{"formula": "Hf2Ni3Al5", "sg": "Cmc21", "xc": "r²SCAN", "E_above_hull [meV per atom]": 53, "E_coh per atom [eV per atom]": 5.07, "N(EF) [per eV per atom]": 0.37, "unrenormalized Sommerfeld coefficient γ0 [mJ/(mol K²)]": 8.8, "volumetric mass density [g/cm3]": 7.47, "SOC-corrected formation energy [eV per atom]": -0.606}
{"formula": "YVPd6", "sg": "#123", "xc": "r²SCAN", "E_above_hull [meV per atom]": 13, "E_coh per atom [eV per atom]": 4.74, "N(EF) [per eV per atom]": 0.43, "unrenormalized Sommerfeld coefficient γ0 [mJ/(mol K²)]": 8.16, "volumetric mass density [g/cm3]": 10.19}